{"formula": "MgAl2SiSb4", "sg": "I-42m", "case": "temperature: 300", "xc": "Boltzmann equation in PET-MAD, on a structure that the potential relaxed and DFT didn't", "orientationally averaged κph at T = 300 K from the BTE with MLIP force constants [W/mK]": 18.37, "highest principal lattice thermal conductivity at 300 K from the Peierls–Boltzmann equation with a machine-learned force field [W/mK]": 18.87, "lowest principal lattice thermal conductivity (LTC) at 300 K from a phonon BTE calculation with a machine learning potential (MLP) [W/mK]": 17.36, "κL,max/κL,min at 300 K (MLIP, BTE)": 1.09, "average isotopically pure lattice thermal conductivity at 300 K (BTE, machine-learning potential) [W/mK]": 18.71, "avg. phonon linewidth/frequency (300 K, BTE, ML potential) [%]": 0.40}
{"formula": "Sr2MgIr4Sb3", "sg": "No. 21", "case": "platinum incorporated on the iridium sublattice (site 1 of 3), 1 in 12", "xc": "HSE06 hybrid DFT", "substitution energy E_sub [eV]": -0.29}
{"formula": "MgCd3S4", "sg": "P-43m", "case": "Li on Cd's site", "xc": "r2SCAN+rVV10 with HSE06 band edges", "(0/1−) defect level above the top of the valence band [eV]": 0.52, "(0/1−) defect level below the bottom of the conduction band [eV]": 2.17}
{"formula": "BaPd2Al5", "sg": "No. 71", "xc": "r2SCAN meta-GGA", "elastic shear modulus [GPa]": 48, "elastic modulus [GPa]": 118}